We ran r2SCAN on YMgCu2 (Amm2) and found that its bare Drude plasma energy is 4.92 eV, its smallest eigenvalue of the unscreened plasma frequency tensor is 3.84 eV, its lowest plasmon frequency is 12.09 eV, its plasmonic figure of merit −ε′/ε″ at 633 nm is 0.88, its solar absorptance of an opaque sample is 33 % and its T_lum (film thickness 10 nm) is 33 %.

We ran r²SCAN+rVV10 on CsCaTaS4 (P21/m) and found that its energy separation between the two highest valence bands is 0.06 eV.

When Ca₃Be₂TiSi₂As₆O₂₀ (P3̄c1, trigonal) is calculated with r2SCAN, the CBM effective mass is 40.00 m_0.

We ran r2SCAN on ZrPt₂Cu₂ (C2/m, monoclinic) and found that its L* (CIELAB colour) is 78, its CIE 1976 a* coordinate is -2, its b* (CIELAB color) is 1 and its C* is 2.

When ZrAuB (Cmcm, orthorhombic) is calculated with r2SCAN, the first-neighbor distance r(B–B) is 1.81 Å, the distance between the nearest zirconium and boron atoms is 2.50 Å and the distance between the nearest gold and boron atoms is 2.55 Å.

We ran r2SCAN on YOsPO (P4/nmm, tetragonal) and found that its EFG Vzz (Y) is 5.94 ×10²¹ V/m², its Y-site field-gradient asymmetry parameter is 0.00, its EFG Vzz (P) is -3.89 ×10²¹ V/m², its P-site field-gradient asymmetry parameter is 0.00, its EFG Vzz (O) is 0.21 ×10²¹ V/m² and its O-site field-gradient asymmetry parameter is 0.00.

We ran r2SCAN on SrSc₄ (I4/mmm, tetragonal) and found that its rigidity modulus is 22.0 GPa, its Young's modulus (Y) is 55.2 GPa, its transverse contraction ratio is 0.25, its calculated density is 3.00 g/cc, its bulk modulus −V(∂P/∂V) is 36.8 GPa and its universal anisotropy index A^U is 0.98.

When Pt₇Zn (Fm3̄m, cubic) is calculated with r2SCAN, the ε2 at 0.5 eV excluding the intraband (Drude) term is 95, the ε2 at 0.75 eV excluding the intraband (Drude) term is 54, the ε2 at 1 eV excluding the intraband (Drude) term is 47, the ε2 at 1.25 eV excluding the intraband (Drude) term is 36, the ε2 at 1.5 eV excluding the intraband (Drude) term is 25 and the ε2 at 2 eV excluding the intraband (Drude) term is 15.

When a substitutional silicon impurity at the carbon site (SiC) in CsAgC₂ (P4₂/mmc, tetragonal) (1/16 substitution) is calculated with PBEsol, the substitution energy is 1.60 eV.

We ran r²SCAN+rVV10 on a hexagonal Hf₅Si₃(101̄0)/orthorhombic PdS₂(001) junction and found that its smallest cross-interface atomic separation is 2.27 Å and its interfacial dipole is -1.23 eV.

When BaPtAuSb₂ (P2₁/m, monoclinic) is calculated with r²SCAN+rVV10, the EFG Vzz (Ba) is 1.56 ×10²¹ V/m², the Ba-site field-gradient asymmetry parameter is 0.24, the magnitude of the Ba quadrupole coupling constant is 8.91 MHz and the highest Ba NQR frequency is 4.50 MHz.

We ran HSE06 on Rb₂CuAuBr₆ (I4/mmm, tetragonal) and found that its calculated electronic band gap is 0.70 eV.

We ran HSE06 with spin–orbit coupling on positive charge carriers (holes) in Rb₂SiAs₂ (Ibam, orthorhombic) and found that its Seebeck coefficient at 300 K and a carrier concentration of 1e+18 cm⁻³ is 502 μV/K, its Seebeck coefficient at 300 K and a carrier concentration of 1e+19 cm⁻³ is 307 μV/K, its Seebeck coefficient at 300 K and a carrier concentration of 1e+20 cm⁻³ is 135 μV/K and its Seebeck coefficient at 300 K and a carrier concentration of 1e+21 cm⁻³ is 50 μV/K.

When CaLaFeTiO₆ (Pc, monoclinic) is calculated with r²SCAN+U, the square root of the per-axis mean-square displacement (MSD) of Ca at 0 K is 0.050 Å, the square root of the per-axis mean-square displacement (MSD) of La at 0 K is 0.034 Å, the square root of the per-axis mean-square displacement (MSD) of Fe at 0 K is 0.038 Å, the square root of the per-axis mean-square displacement (MSD) of Ti at 0 K is 0.038 Å and the square root of the per-axis mean-square displacement (MSD) of O at 0 K is 0.057 Å.

When Ba₄Zr₃S₁₀ (I4/mmm, tetragonal) (uniaxially strained by +1.5% along [110]) is calculated with PBEsol, the strain energy is 1.452 meV/atom and the uniaxial stress σ (positive in tension) is 1.212 GPa.

When Ni₈Rh (I4/mmm, tetragonal) is calculated with r2SCAN, the d ln M/d ln V is 0.63 and the bulk modulus −V(∂P/∂V) is 223 GPa.

When Ca₃Th₂ZrN₆ (C2/m, monoclinic) is calculated with HSE06, the calculated electronic band gap is 1.95 eV.

When FeCu₂Al₇(101) (P4/mnc, tetragonal) (top layer CuAl, then Al) is calculated with r2SCAN, the isotropic surface stress f (tensile positive) is -0.2 N/m.

When CsInSe₂ (C2/c, monoclinic) is calculated with r²SCAN+rVV10, the ΔHf is -1.16 eV/atom.

We ran HSE06 on Sr 3d5/2 in SrAgP (P6₃/mmc, hexagonal) and found that its core-electron binding energy (CEBE) measured from the VB top is 132.72 eV.

We ran HISS on Y₂RuAgC (P4/mmm, tetragonal) (remark: without LO-TO splitting) and found that its highest Γ-point phonon frequency is 711 1/cm.

We ran r²SCAN with HSE06 band edges on a nitrogen-site vacancy (VN) in Sr₂CrN₃ (P1̄, triclinic) (Wyckoff position 2i (0.4, 0.84, 0.91), at the chemical potential limit that most favours the defect) and found that its formation energy at the VBM for charge state +1 is -0.37 eV and its formation energy at the VBM for charge state 0 is 0.89 eV.

When Cs₂IrF₆ (cesium hexafluoroiridate(IV)) (Fm3̄m, cubic) is calculated with AM05, the mean density of states in a window of roughly ±0.2 eV centred on EF is 0.918 states/eV per atom, the spin polarisation in the vicinity of the Fermi level is -97.84 % and the largest single-site spin moment (m_max) is 0.697 μB.

We ran r2SCAN on Zr₄ON (C2/c, monoclinic) and found that its average volume per atom is 16.1 Å^3/atom.

We ran r2SCAN on Au₂SbTe (R3̄m, rhombohedral) and found that its distance between the nearest gold and antimony atoms is 2.84 Å and its distance between the nearest gold and tellurium atoms is 2.90 Å.

When ThFeAsN (P4/nmm, tetragonal) (double counting: following, bands: pbesol, kelvin: 600) is calculated with PBEsol+DMFT at 600 K, paramagnetic, the DMFT spectral gap in the paramagnetic state is 0.0 eV, the long-time local moment from DMFT is 2.86 μB and the DMFT local moment μ_loc (instantaneous) is 3.08 μB.

When Na₂TlSn₂Cl₇ (Imm2, orthorhombic) is calculated with HSE06, the calculated electronic band gap is 2.48 eV.

When Dy₄MgS₇ (C2/m, monoclinic) is calculated with r²SCAN+rVV10, the average volume per atom is 22.0 Å^3/atom.

When ScZr₂Sn (Cmcm, orthorhombic) is calculated with r2SCAN, the incompressibility is 82 GPa.

When La₃Pd₄Ga₂ (C2/m, monoclinic) is calculated with r2SCAN, the R(450 nm) is 42 %, the R(550 nm) is 49 %, the R(633 nm) is 57 % and the R(650 nm) is 59 %.

When Sc₂InB₂N₅ (R3m, rhombohedral) (pressurized to 1.5 GPa) is calculated with SCAN, the calculated electronic band gap is 0.00 eV.

When Rh₂CoSn(100) (I4/mmm, tetragonal) (4.0 Å thick layer) is calculated with PBEsol+DMFT, the maximum long-time d-shell magnetic moment in the paramagnetic phase is 1.638 μB and the max. instantaneous d moment is 1.926 μB.